DFT results

r2SCAN+rVV10 run on CuSn(NH3)2(OH)6 [No. 2] finished: elastic constant C24 = 8.3 GPa, elastic constant C25 = -5.2 GPa, elastic constant C26 = -1.3 GPa, elastic constant C34 = -5.9 GPa, elastic constant C35 = 14.0 GPa, elastic constant C36 = -4.2 GPa